DFT results

CdTi(BO3)2 in No. 167 | r2SCAN meta-GGA | magnetic moment: 0.00 μB/formula unit
Cs3SbF6 in I4 | r²SCAN+rVV10 | net magnetic moment: 0.00 μB/formula unit
pyrite CoS2 | PW91 | magnetic moment: 0.89 μB per formula unit
CaSiF6 in No. 166 | r2SCAN meta-GGA | magnetic moment: 0.00 μB/formula unit
Y3Zn2In3 in No. 63 | r2SCAN meta-GGA | magnetic moment per formula unit: 0.91 μB
Y2ZnS in Cmcm | r2SCAN meta-GGA | net moment per formula unit: 0.00 μB
NbCo2 in No. 71 | AM05 | magnetic moment: 1.47 μB/formula unit
Mn3Si in No. 225 | r²SCAN+D4 | net moment: 1.0 μB/formula unit
Cs7CrAs4 in No. 31 | DFT (PBE) | magnetic moment per formula unit: 0.00 μB
Cu2TlSb2 in No. 139 | r2SCAN meta-GGA | total spin moment: 0.00 μB/formula unit
CrPd2Au in No. 123 | DFT (PBEsol) (remark: other calculations of this phase find no net moment) | total spin moment: 3.26 μB/formula unit
KSrPSe4 in No. 11 | r²SCAN+rVV10 | magnetic moment per formula unit: 0.00 μB